Calculations on monoclinic Sn$_3$SiO$_8$ (P2, #3) with MACE-MPA-0 (machine-learned potential) yield a conventional cell volume of 133.4 Å³ and a number of atoms in the cell of 12.

Calculations on trigonal CdMgSSe (P3m1, #156) with PET-OMAD-S (machine-learned potential) yield a unit-cell volume of 202.7 Å³ and a number of formula units Z of 2.

With DFT-HSE06, we obtain for BeSiF6 (Imm2) a unit cell volume of 183.5 Å³ and a number of atoms in the cell of 16.

Calculations on Gd2WO6 (P2/c) with DFT-r2SCAN yield a unit-cell volume of 464.0 Å³ and a number of formula units Z of 4.